Simulation summary

Crystal & Symmetry & System & Method & Remark & Result \\
\hline
Sn$_2$SrBa$_2$O$_7$ & I4/mmm & - & BLYP+D3 & doubtful & directional harmonic mean hole mass ⟨1/m$_h$*⟩⁻¹ 1.786 m_0 \\
Mg$_4$BeS$_4$Te & R3m & - & r²SCAN & - & directional harmonic mean hole mass ⟨1/m$_h$*⟩⁻¹ 0.442 m_0 \\
CsH$_5$P$_2$O$_8$ & P$\bar{1}$ & +3% (100) biaxial strain & r²SCAN & doubtful & directional harmonic mean hole mass ⟨1/m$_h$*⟩⁻¹ 9.157 m_0 \\
AlHg$_2$LiSe$_4$ & I$\bar{4}$ & - & TASK & - & directional harmonic mean hole mass ⟨1/m$_h$*⟩⁻¹ 0.498 m_0 \\
Pb5CdSeTe5 & P3m1 & -1.6% biaxial strain in the (0001) plane & r²SCAN & - & directional harmonic mean hole mass ⟨1/m$_h$*⟩⁻¹ 0.189 m_0; strain energy per atom 3.673 meV per atom; average in-plane stress (σ$_{xx}$ + σ$_{yy}$)/2 (tensile > 0) -1.082 GPa \\
Gd$_4$O$_4$SeS & C2/m & - & HSE06 & - & directional harmonic mean hole mass ⟨1/m$_h$*⟩⁻¹ 0.705 m_0; G$_{VRH}$ 64.13 GPa; VRH Young's modulus 162.5 GPa; highest zone-center phonon frequency of the computed cell 505.4 cm⁻¹; largest atomic spin magnetic moment 6.940 Bohr magnetons; ΔH$_{mix}$ relative to Gd$_2$O$_2$S (P$\bar{3}$m1) and Gd$_2$O$_2$Se (P$\bar{3}$m1) 5.287 meV per atom \\
V$_2$TiSrO$_8$ & P$\bar{3}$m1 & (11$\bar{2}$0) plane strained biaxially by +3.6%, remaining dimensions unchanged & PBEsol & doubtful & directional harmonic mean hole mass ⟨1/m$_h$*⟩⁻¹ 2.187 m_0 \\
Hg$_2$Pb$_2$MgTe$_5$ & Imm2 & - & AK13 & - & directional harmonic mean hole mass ⟨1/m$_h$*⟩⁻¹ 0.739 m_0 \\
Cs2Li4AsSb & Pmm2 & - & PBEsol & doubtful & directional harmonic mean hole mass ⟨1/m$_h$*⟩⁻¹ 0.364 m_0 \\
CuAu$_2$FrSe$_2$ & C2/m & - & r²SCAN & - & directional harmonic mean hole mass ⟨1/m$_h$*⟩⁻¹ 0.503 m_0 \\
BiTlK$_2$I$_4$Br$_2$ & P1 & - & r²SCAN & - & directional harmonic mean hole mass ⟨1/m$_h$*⟩⁻¹ 0.452 m_0 \\
ordered RbHg$_{0.5}$Zn$_{0.5}$F$_3$ & Fm$\bar{3}$m & - & BEEF-vdW & doubtful & directional harmonic mean hole mass ⟨1/m$_h$*⟩⁻¹ 1.061 m_0 \\